First-principles data

| Crystal | Space group | Case | Theory | Remark | Result |
|---|---|---|---|---|---|
| In1 Nb2 Ta1 | Cmmm, No. 65 | - | r2SCAN | - | formation energy relative to the convex hull 52 meV atom⁻¹; atomisation energy per atom 5.83 eV atom⁻¹; N(E$_{F}$) 0.83 per eV per atom; unenhanced Sommerfeld coefficient γ 7.80 mJ/(mol K²); crystallographic density D$_{x}$ 10.6 g/cm³; formation energy E$_{f}$ calculated with spin–orbit coupling (SOC) -0.025 eV atom⁻¹ |
| Ca2 In6 Mg1 | P6/mmm, No. 191 | - | r2SCAN | - | formation energy relative to the convex hull 93 meV atom⁻¹; atomisation energy per atom 2.59 eV atom⁻¹; N(E$_{F}$) 0.40 per eV per atom; unenhanced Sommerfeld coefficient γ 8.46 mJ/(mol K²); crystallographic density D$_{x}$ 5.65 g/cm³ |
| La2Y3Sn2 | C2/m | - | r2SCAN | - | formation energy relative to the convex hull 45 meV atom⁻¹; atomisation energy per atom 4.44 eV atom⁻¹; N(E$_{F}$) 0.54 per eV per atom; unenhanced Sommerfeld coefficient γ 8.82 mJ/(mol K²); crystallographic density D$_{x}$ 5.58 g/cm³; formation energy E$_{f}$ calculated with spin–orbit coupling (SOC) -0.619 eV atom⁻¹ |
| TiPtAuCu | I-4m2 | (100) surface, 9.7 Å film | PBEsol+DMFT | - | Sommerfeld coefficient γ 8.264 mJ/(mol K²) |
| B2 Hf1 W1 | Amm2, No. 38 | - | r2SCAN | - | formation energy relative to the convex hull 99 meV atom⁻¹; atomisation energy per atom 7.38 eV atom⁻¹; N(E$_{F}$) 0.15 per eV per atom; unenhanced Sommerfeld coefficient γ 1.40 mJ/(mol K²); crystallographic density D$_{x}$ 14.01 g/cm³; formation energy E$_{f}$ calculated with spin–orbit coupling (SOC) -0.699 eV atom⁻¹ |
| Cu1 Pd1 Pt1 Ru1 | F-43m, No. 216 | - | PBEsol+DMFT | - | Sommerfeld coefficient γ 42.96 mJ/(mol K²) |
| Cr1 Mn5 O12 | C2/m, No. 12 | - | r2SCAN+U+rVV10 | - | heat capacity at constant volume (50 K) 23 J/(mol K); heat capacity at constant volume (100 K) 77 J/(mol K); heat capacity at constant volume (200 K) 214 J/(mol K); heat capacity at constant volume (298 K) 308 J/(mol K); heat capacity at constant volume (600 K) 405 J/(mol K); heat capacity at constant volume (1000 K) 432 J/(mol K) |
| Co2CrTe4 | P-42m | - | PBEsol+DMFT | not the ground state | Sommerfeld coefficient γ 52.934 mJ/(mol K²) |
| Sn5 Y1 | Cmmm, No. 65 | - | r2SCAN | - | formation energy relative to the convex hull 159 meV atom⁻¹; atomisation energy per atom 3.56 eV atom⁻¹; N(E$_{F}$) 0.54 per eV per atom; unenhanced Sommerfeld coefficient γ 7.62 mJ/(mol K²); crystallographic density D$_{x}$ 7.08 g/cm³; formation energy E$_{f}$ calculated with spin–orbit coupling (SOC) -0.158 eV atom⁻¹ |
| Au1 B2 Zr2 | Cmmm, No. 65 | - | r2SCAN | - | formation energy relative to the convex hull 61 meV atom⁻¹; atomisation energy per atom 6.25 eV atom⁻¹; N(E$_{F}$) 0.48 per eV per atom; unenhanced Sommerfeld coefficient γ 5.60 mJ/(mol K²); crystallographic density D$_{x}$ 9.32 g/cm³; formation energy E$_{f}$ calculated with spin–orbit coupling (SOC) -0.827 eV atom⁻¹ |
| amorphous As45S34Se21 | - | - | r2SCAN+rVV10 | a learned potential made the glass | vibrational entropy (300 K) 4.47 k_B per atom; E$_{ZPE}$ 32.6 meV atom⁻¹ |
| C5 Sc4 | Pbam, No. 55 | - | r2SCAN | - | formation energy relative to the convex hull 19 meV atom⁻¹; atomisation energy per atom 6.57 eV atom⁻¹; N(E$_{F}$) 0.31 per eV per atom; unenhanced Sommerfeld coefficient γ 6.48 mJ/(mol K²); crystallographic density D$_{x}$ 3.45 g/cm³ |
| a-Se$_{62}$Ge$_{24}$Te$_{14}$ | - | - | r2SCAN+rVV10 | a learned potential made the glass | vibrational entropy (300 K) 5.04 k_B per atom; E$_{ZPE}$ 26.7 meV atom⁻¹ |
| Sc1 Se3 Zr1 | P-6c2, No. 188 | - | r2SCAN | - | formation energy relative to the convex hull 55 meV atom⁻¹; atomisation energy per atom 5.19 eV atom⁻¹; N(E$_{F}$) 0.24 per eV per atom; unenhanced Sommerfeld coefficient γ 2.90 mJ/(mol K²); crystallographic density D$_{x}$ 5.08 g/cm³ |
| Ba4 Ga2 O7 | P2$_{1}$/c, No. 14 | - | r2SCAN | - | heat capacity at constant volume (50 K) 84 J/(mol K); heat capacity at constant volume (100 K) 165 J/(mol K); heat capacity at constant volume (200 K) 242 J/(mol K); heat capacity at constant volume (298 K) 276 J/(mol K); heat capacity at constant volume (600 K) 309 J/(mol K); heat capacity at constant volume (1000 K) 318 J/(mol K) |
| LaAu3Sb2 | P-1 | - | r2SCAN | - | formation energy relative to the convex hull 84 meV atom⁻¹; atomisation energy per atom 3.74 eV atom⁻¹; N(E$_{F}$) 0.15 per eV per atom; unenhanced Sommerfeld coefficient γ 2.16 mJ/(mol K²); crystallographic density D$_{x}$ 11.36 g/cm³; formation energy E$_{f}$ calculated with spin–orbit coupling (SOC) -0.527 eV atom⁻¹ |
| Hf1 P2 Rh2 | P-3m1, No. 164 | - | PBEsol+DMFT | - | Sommerfeld coefficient γ 5.475 mJ/(mol K²) |
| La3 Rh2 Si4 Zn2 | Immm, No. 71 | - | r2SCAN | - | formation energy relative to the convex hull 90 meV atom⁻¹; atomisation energy per atom 4.84 eV atom⁻¹; N(E$_{F}$) 0.51 per eV per atom; unenhanced Sommerfeld coefficient γ 13.3 mJ/(mol K²); crystallographic density D$_{x}$ 6.44 g/cm³ |
| Co2 Ni1 Pd1 | Pmm2, No. 25 | - | PBEsol+DMFT | - | Sommerfeld coefficient γ 101.72 mJ/(mol K²) |
| Ce1 La5 P6 | C2/m, No. 12 | - | r2SCAN+rVV10 | - | formation energy relative to the convex hull 0.0 meV atom⁻¹; atomisation energy per atom 5.70 eV atom⁻¹; N(E$_{F}$) 0.42 per eV per atom; unenhanced Sommerfeld coefficient γ 11.8 mJ/(mol K²); crystallographic density D$_{x}$ 5.18 g/cm³ |
| antiperovskite La$_{3}$PbC | - | - | r2SCAN, harmonic, at constant volume | - | isochoric heat capacity at 298 K from r2SCAN harmonic lattice dynamics 119.5 J/(mol K) |
| Au4 Ni1 Sc5 | P4/mmm, No. 123 | - | r2SCAN | - | formation energy relative to the convex hull 15 meV atom⁻¹; atomisation energy per atom 4.62 eV atom⁻¹; N(E$_{F}$) 0.60 per eV per atom; unenhanced Sommerfeld coefficient γ 14.1 mJ/(mol K²); crystallographic density D$_{x}$ 9.55 g/cm³; formation energy E$_{f}$ calculated with spin–orbit coupling (SOC) -0.795 eV atom⁻¹ |
| V5MnRu6 | Cmmm | - | r2SCAN | - | formation energy relative to the convex hull 14 meV atom⁻¹; atomisation energy per atom 5.68 eV atom⁻¹; N(E$_{F}$) 0.80 per eV per atom; unenhanced Sommerfeld coefficient γ 22.7 mJ/(mol K²); crystallographic density D$_{x}$ 9.45 g/cm³ |
| hexagonal WN | P-6m2, No. 187 | - | PET-OMAD-S (machine-learned potential) | - | direction-averaged CLTE at room temperature 6.892 ppm/K; thermodynamic Grüneisen parameter γ$_{th}$ at room temperature 2.202; constant-pressure heat capacity at room temperature 41.62 J/(mol K); standard entropy at 298.15 K 47.10 J/(mol K) |
| Ga3 Pd2 | P-3m1, No. 164 | - | r2SCAN | - | formation energy relative to the convex hull 0.0 meV atom⁻¹; atomisation energy per atom 3.88 eV atom⁻¹; N(E$_{F}$) 0.28 per eV per atom; unenhanced Sommerfeld coefficient γ 3.25 mJ/(mol K²); crystallographic density D$_{x}$ 8.64 g/cm³ |
| Cu2 O5 Sr2 | Pbam, No. 55 | uniaxially strained by -1.2% along [100] | PBEsol+DMFT | - | Sommerfeld coefficient γ 3.537 mJ/(mol K²) |
| Ca2 O3 Zr1 | Pm, No. 6 | - | PET-MAD, harmonic, at constant volume, on a structure that the potential relaxed and DFT didn't | - | constant-volume heat capacity C$_{V}$ at 298 K (MLIP, harmonic approximation) 125.4 J/(mol K) |
| InCrBr2Cl | P4/mmm | - | r2SCAN+U+rVV10 | - | formation energy relative to the convex hull 52 meV atom⁻¹; N(E$_{F}$) 0.17 per eV per atom; unenhanced Sommerfeld coefficient γ 1.95 mJ/(mol K²); crystallographic density D$_{x}$ 4.51 g/cm³ |
| SrRh2GeSi | P4/nmm | - | r2SCAN | - | formation energy relative to the convex hull 92 meV atom⁻¹; atomisation energy per atom 5.07 eV atom⁻¹; N(E$_{F}$) 0.44 per eV per atom; unenhanced Sommerfeld coefficient γ 5.20 mJ/(mol K²); crystallographic density D$_{x}$ 7.25 g/cm³ |
| Cs2 P2 S6 | Immm, No. 71 | - | r2SCAN+rVV10 | - | heat capacity at constant volume (50 K) 87 J/(mol K); heat capacity at constant volume (100 K) 140 J/(mol K); heat capacity at constant volume (200 K) 192 J/(mol K); heat capacity at constant volume (298 K) 216 J/(mol K); heat capacity at constant volume (600 K) 239 J/(mol K); heat capacity at constant volume (1000 K) 246 J/(mol K) |
| Cu2 Mg1 O4 | I4$_{1}$/amd, No. 141 | - | r2SCAN | - | phonon contribution to the entropy (T = 50 K) 7.7 J/(mol K); phonon contribution to the entropy (T = 100 K) 29.4 J/(mol K); phonon contribution to the entropy (T = 200 K) 79.1 J/(mol K); phonon contribution to the entropy (T = 298 K) 123.9 J/(mol K); phonon contribution to the entropy (T = 600 K) 226.1 J/(mol K); phonon contribution to the entropy (T = 1000 K) 310.1 J/(mol K) |
| Bi1 Ge1 S4 | P2$_{1}$2$_{1}$2, No. 18 | - | PET-MAD, harmonic, on a structure that the potential relaxed and DFT didn't | - | MLIP ratio of the top to the bottom of the first phonon gap (1 if gapless) 1.1; vibrational zero-point energy calculated with a machine learning force field 36.6 meV atom⁻¹; S$_{vib}$ (298 K, MLIP) 206.4 J/(mol K) |